Calculated properties

Task: estimate the r2SCAN+rVV10 result for Sr5Sb3O (I4/mcm).
Answer: shear modulus 28.2 GPa, Young's modulus 67.7 GPa, Poisson ratio 0.20, density 4.77 g/cm³, hydrostatic bulk modulus 37.8 GPa and universal anisotropy index 0.21